1. TbCoSi3 (I4mm): r²SCAN (remark: 4f moments left out) net magnetic moment per f.u. 0.00 Bohr magnetons
2. Ag1 Al6 Au2 (P-3m1, trigonal): r²SCAN magnetic moment per formula unit 0.00 μB
3. Cd1 Cu2 Nd2 (P4/mbm, tetragonal): r²SCAN (remark: 4f moments left out) total magnetic moment per formula unit 0.00 μB
4. Co2 Ge1 Si1 (P2_1/m, monoclinic): GGA-PBE net magnetic moment 0.34 μB per formula unit
5. Ge2 Sb2 Se5 (P-3m1, trigonal): rev-vdW-DF2 net moment per formula unit 0.00 μB
6. Ag8 Bi7 F32 Ti1 (I4/mmm, tetragonal): r2SCAN0 (remark: the magnetic order is undecided) magnetic moment 1.00 μB per formula unit
7. F7 Fe2 Li2 (Imm2, orthorhombic): PBE+U (remark: another spin order may be lower) net magnetic moment 1.00 μB/formula unit
8. Hg1 Lu1 V1 (I4mm, tetragonal): GGA-PBE (remark: not the ground state) total magnetic moment per formula unit 3.41 μB
9. Ca6 K1 O17 V4 (C2/m, monoclinic): r2SCAN+U (remark: the magnetic order is undecided) total magnetic moment per formula unit 1.00 μB
10. F16 Se1 W3 (P1, triclinic): r²SCAN magnetic moment 0.00 μB/formula unit
11. FeWB4 (Immm): PBEsol+SOC (remark: another spin order may be lower) net magnetic moment per f.u. 2.44 Bohr magnetons
12. C2 Ge1 Mn6 Zn1 (P4/mmm, tetragonal): PW91 (remark: another spin order may be lower) net moment 9.08 μB/formula unit
13. Ga2 Ge1 (P2/c, monoclinic): r²SCAN magnetic moment 0.00 μB per formula unit
14. Ra2HfTiO6 (Fm-3m): HSE06 magnetic moment per formula unit 0.00 μB
15. As1 Br1 Ca1 Ti1 (Pmm2, orthorhombic): GGA-PBEsol (remark: another spin order may be lower) total spin moment 1.77 μB per formula unit
16. Ni3 Rb2 Se4 (Fmmm, orthorhombic): r²SCAN magnetic moment 0.00 μB/formula unit